## Al3Ga4La2 (Cmce, no. 64)
r2SCAN meta-GGA results
E above hull: 88 meV atom⁻¹
atomisation energy per atom: 3.85 eV/atom
total DOS at the Fermi energy: 0.37 per eV per atom
γ_band: 7.83 mJ/(mol K²)
density: 5.66 g/cm^3

## PbRhSc (Pnma, no. 62)
PBEsol+DMFT results
electronic specific heat coefficient: 2.475 mJ/(mol K²)

## Pd2Ni2TiZrHfAs4 (Pm, no. 6)
r2SCAN meta-GGA results
E above hull: 30 meV atom⁻¹
atomisation energy per atom: 4.97 eV/atom
total DOS at the Fermi energy: 0.16 per eV per atom
γ_band: 4.2 mJ/(mol K²)
density: 8.56 g/cm^3
formation energy per atom including spin-orbit coupling: -0.811 eV/atom

## PbNi6La12 (Im-3, no. 204)
PBEsol+DMFT at 600 K with a fixed double counting results
spectral weight on magnetic ions normalised to the total at the poorer edge of the DMFT energy gap, assigned 0 if there is no gap or a broad band sets it: 0.00 %
electronic heat capacity coefficient by DMFT: 63.1 mJ/(mol K²)

## IrCaSr2 (Pnma, no. 62)
r2SCAN meta-GGA results
E above hull: 37 meV atom⁻¹
atomisation energy per atom: 3.42 eV/atom
total DOS at the Fermi energy: 0.48 per eV per atom
γ_band: 4.56 mJ/(mol K²)
density: 5.03 g/cm^3
formation energy per atom including spin-orbit coupling: -0.197 eV/atom

## crystalline NiAl
r2SCAN meta-GGA results
volumetric change from elements to compound: -11.2 %
formation enthalpy ΔHf: -130.6 kJ/mol
signed distance to the convex hull of competing phases (negative if stable): -11.0 kJ/mol
modulus of elasticity in tension: 219 GPa
inverse volume compressibility: 177 GPa
modulus of rigidity: 85 GPa

## SrO (P6_3/mmc, no. 194), P63/mmc starting geometry
DFT-LDA results
lowest zone-centre optic mode frequency (negative when imaginary): 124.9 1/cm
directionally averaged linear coefficient of thermal expansion (CTE) at room temperature: 8.574 ppm/K
linear thermal expansion coefficient perpendicular to the c axis at room temperature: 6.912 ppm/K
linear expansion coefficient α∥c at room temperature: 11.90 ppm/K
mode-averaged Grüneisen parameter at room temperature: 1.138
constant-pressure heat capacity at room temperature: 44.30 J/(mol K)
measured: SrO (Fm-3m): linear thermal expansion coefficient 13.9 10⁻⁶/K (293 to 1473 K), heat capacity 45 J/(mol K) (298 K); SrO (NaCl type, Fm-3m): linear thermal expansion coefficient 13.5 10⁻⁶/K; SrO (cubic, Fm-3m): linear thermal expansion coefficient 13.95 10⁻⁶/K (298 to 1473 K); SrO (rock salt, Fm-3m): Grüneisen parameter 1.694 (298 K, thermodynamic, from expansion, bulk modulus and heat capacity)

## Pd6Sr2Ge3 (P-62m, no. 189)
r2SCAN meta-GGA results
E above hull: 70 meV atom⁻¹
atomisation energy per atom: 4.25 eV/atom
total DOS at the Fermi energy: 0.38 per eV per atom
γ_band: 9.9 mJ/(mol K²)
density: 8.02 g/cm^3

## FeAl
r2SCAN meta-GGA results
volumetric change from elements to compound: -16.3 %
formation enthalpy ΔHf: -21.0 kJ/mol
signed distance to the convex hull of competing phases (negative if stable): 11.2 kJ/mol

## Sn2Ti (I4/mcm, no. 140)
PBEsol+DMFT results
electronic specific heat coefficient: 5.358 mJ/(mol K²)

## GaPdRhHf (I-4m2, no. 119)
r2SCAN meta-GGA results
E above hull: 38 meV atom⁻¹
atomisation energy per atom: 5.53 eV/atom
total DOS at the Fermi energy: 0.13 per eV per atom
γ_band: 1.28 mJ/(mol K²)
density: 12.16 g/cm^3
formation energy per atom including spin-orbit coupling: -0.848 eV/atom

## a-Si52H48 (density 2.115 g/cm³)
r2SCAN+rVV10 results
remark: a learned potential made the glass
S_vib at room temperature: 1.61 k_B per atom
zero-point energy per atom: 136 meV atom⁻¹

## SnNi4Ca2Si (P-3m1, no. 164)
r2SCAN meta-GGA results
E above hull: 124 meV atom⁻¹
atomisation energy per atom: 4.22 eV/atom
total DOS at the Fermi energy: 0.53 per eV per atom
γ_band: 10.08 mJ/(mol K²)
density: 5.24 g/cm^3
formation energy per atom including spin-orbit coupling: -0.382 eV/atom

## Zr2ScBa3O9 (P-3m1, no. 164)
r2SCAN meta-GGA results
E above hull: 33 meV atom⁻¹
atomisation energy per atom: 6.55 eV/atom
total DOS at the Fermi energy: 0.36 per eV per atom
γ_band: 12.6 mJ/(mol K²)
density: 5.85 g/cm^3

## Co4YSi2 (P4_2/mnm, no. 136)
r2SCAN meta-GGA results
E above hull: 122 meV atom⁻¹
atomisation energy per atom: 5.04 eV/atom
total DOS at the Fermi energy: 0.68 per eV per atom
γ_band: 11.27 mJ/(mol K²)
density: 6.77 g/cm^3

## Al8La3Sr (R3m, no. 160)
r2SCAN meta-GGA results
E above hull: 7 meV atom⁻¹
atomisation energy per atom: 4.00 eV/atom
total DOS at the Fermi energy: 0.65 per eV per atom
γ_band: 18.4 mJ/(mol K²)
density: 4.41 g/cm^3

## AuCuPd2Ti (P2_1/m, no. 11)
r2SCAN meta-GGA results
E above hull: 47 meV atom⁻¹
atomisation energy per atom: 4.46 eV/atom
total DOS at the Fermi energy: 0.59 per eV per atom
γ_band: 7.00 mJ/(mol K²)
density: 11.67 g/cm^3
formation energy per atom including spin-orbit coupling: -0.429 eV/atom

## AuNiZn4 (P4/mmm, no. 123), constrained to the Pt4NiAu lattice
PBEsol+DMFT results
electronic specific heat coefficient: 5.424 mJ/(mol K²)

## GaNi2Ta (Fm-3m, no. 225)
DFT (PBEsol) results
lowest zone-centre optic mode frequency (negative when imaginary): 139.9 1/cm
directionally averaged linear coefficient of thermal expansion (CTE) at room temperature: 11.14 ppm/K
mode-averaged Grüneisen parameter at room temperature: 2.303
constant-pressure heat capacity at room temperature: 98.96 J/(mol K)
S at 298.15 K: 147.80 J/(mol K)

## V5Al (Cmmm)
PBEsol+DMFT results
electronic specific heat coefficient: 19.782 mJ/(mol K²)

## SnPd2Yb (Fm-3m, no. 225)
r2SCAN meta-GGA results
E above hull: 17 meV atom⁻¹
atomisation energy per atom: 4.17 eV/atom
total DOS at the Fermi energy: 1.55 per eV per atom
γ_band: 14.64 mJ/(mol K²)
density: 11.07 g/cm^3
formation energy per atom including spin-orbit coupling: -0.812 eV/atom

## Sc3Ni2Zn (P4/mmm)
PBEsol+DMFT results
electronic specific heat coefficient: 11.274 mJ/(mol K²)

## Bi3La4 (I-43d, no. 220)
r2SCAN+rVV10, quasi-harmonic to first order, at constant pressure, with the electrons' part, if any results
heat capacity at constant pressure at room temperature (r2SCAN): 179.2 J/(mol K)

## Pd5CaSi (P4/mmm, no. 123)
r2SCAN meta-GGA results
E above hull: 47 meV atom⁻¹
atomisation energy per atom: 4.53 eV/atom
total DOS at the Fermi energy: 0.23 per eV per atom
γ_band: 3.71 mJ/(mol K²)
density: 8.74 g/cm^3

## Y5As4Te (Immm, no. 71)
r2SCAN+rVV10 results
E above hull: 15 meV atom⁻¹
atomisation energy per atom: 5.46 eV/atom
total DOS at the Fermi energy: 0.19 per eV per atom
γ_band: 4.4 mJ/(mol K²)
density: 5.72 g/cm^3
formation energy per atom including spin-orbit coupling: -1.808 eV/atom

## Al3PtTi2 (Cmmm, no. 65), [100]–[010] shear strain: +3%
PBEsol+DMFT results
electronic specific heat coefficient: 12.864 mJ/(mol K²)

## Ag3GeCl2F6 (C2/m, no. 12)
r2SCAN meta-GGA results
E above hull: 0.0 meV atom⁻¹
atomisation energy per atom: 3.38 eV/atom
total DOS at the Fermi energy: 0.30 per eV per atom
γ_band: 8.5 mJ/(mol K²)
density: 5.05 g/cm^3

## MgIn5Ga4 (P4/mmm)
r2SCAN meta-GGA results
E above hull: 121 meV atom⁻¹
atomisation energy per atom: 2.43 eV/atom
total DOS at the Fermi energy: 0.42 per eV per atom
γ_band: 9.8 mJ/(mol K²)
density: 6.47 g/cm^3

## InScSr (P4/nmm, no. 129)
r2SCAN meta-GGA results
E above hull: 21 meV atom⁻¹
atomisation energy per atom: 3.17 eV/atom
total DOS at the Fermi energy: 0.13 per eV per atom
γ_band: 0.93 mJ/(mol K²)
density: 4.23 g/cm^3

## CoTi6Se2 (P-62m, no. 189)
PBEsol+DMFT results
electronic specific heat coefficient: 18.288 mJ/(mol K²)

## LiB6C (Amm2, no. 38)
r2SCAN meta-GGA results
50 K vibrational entropy: 0.0 J/(mol K)
100 K vibrational entropy: 3.2 J/(mol K)
200 K vibrational entropy: 21.6 J/(mol K)
298 K vibrational entropy: 49.6 J/(mol K)
600 K vibrational entropy: 136.8 J/(mol K)
1000 K vibrational entropy: 224.0 J/(mol K)

## ZnCuLa3 (Cmcm, no. 63)
r2SCAN meta-GGA results
E above hull: 39 meV atom⁻¹
atomisation energy per atom: 3.60 eV/atom
total DOS at the Fermi energy: 0.93 per eV per atom
γ_band: 10.90 mJ/(mol K²)
density: 6.49 g/cm^3